{"compound": "Ca₃La₃AsP₂S₃", "space_group": "Cm", "method": "HSE", "unit-cell volume (24 atoms) [Å³]": 628.2, "volume per atom [Å³]": 26.18}
{"compound": "SnSb₂Se₃S", "space_group": "Pm", "method": "r²SCAN+rVV10", "conventional cell volume (56 atoms) [Å³]": 1514}
{"compound": "InAl₃N₂P₂", "space_group": "Cm", "method": "HSE", "unit cell volume [Å³]": 252.9, "number of formula units Z": 2}
{"compound": "InAg", "space_group": "P6₃/mmc", "method": "HSE", "unit cell volume [Å³]": 92.92, "number of atoms in the cell": 4}
{"compound": "Ca₂MgS₃", "space_group": "Immm", "method": "r²SCAN+D3(BJ)", "volume of the conventional unit cell (Z = 2) [Å³]": 251.0}
{"compound": "PtNi₇Si₈", "space_group": "Cm", "method": "PET-OMat-S (machine-learned potential)", "unit cell volume [Å³]": 401.9, "number of formula units Z": 2}
{"compound": "Na₂InBiI₆", "space_group": "R3", "method": "r²SCAN", "cell volume (hexagonal axes, Z = 3) [Å³]": 1257}
{"compound": "V₂IrB₂", "space_group": "Pnnm", "method": "GGA-PBE", "conventional cell volume (Z = 4) [Å³]": 205.8, "volume per atom [Å³]": 10.29}
{"compound": "HfTiN2O", "space_group": "I4mm", "method": "MS0", "unit cell volume (10 atoms) [Å³]": 156.2}
{"compound": "CoGaNbO₆", "space_group": "P2₁/c", "method": "r²SCAN+U", "volume of the conventional unit cell [Å³]": 364.3, "number of formula units Z": 4}
{"compound": "AgAsS", "space_group": "Pnma", "method": "r²SCAN", "volume of the conventional unit cell (12 atoms) [Å³]": 281.3}
{"compound": "Zn2SSe", "space_group": "P-4m2", "method": "PET-OMAD-S (machine-learned potential)", "conventional cell volume (4 atoms) [Å³]": 82.95}
{"compound": "ThTaN3", "space_group": "Pnma", "method": "r²SCAN", "conventional cell volume [Å³]": 262.0, "number of formula units Z": 4}
{"compound": "Ta₃CrC₂", "space_group": "P6₃/mmc", "method": "MACE-MPA-0 (machine-learned potential)", "unit-cell volume [Å³]": 156.1, "number of atoms in the cell": 12}
{"compound": "AgAuAl₂", "space_group": "P4mm", "method": "HSE", "unit-cell volume (Z = 1) [Å³]": 66.76, "volume per atom [Å³]": 16.69}
{"compound": "MgSc₂GeO₆", "space_group": "P2₁/c", "method": "PET-OMAD-S (machine-learned potential)", "unit cell volume [Å³]": 199.3, "number of atoms in the cell": 20}